{"formula": "Ga2Y", "sg": "#191", "xc": "r2SCAN+rVV10", "volume of the unit cell [Å³]": 61.83, "number of formula units Z": 1}
{"formula": "As3Ni12Zn", "sg": "#123", "xc": "r2SCAN", "volume of the unit cell [Å³]": 178.2, "number of formula units Z": 1, "volume per atom [Å³]": 11.14}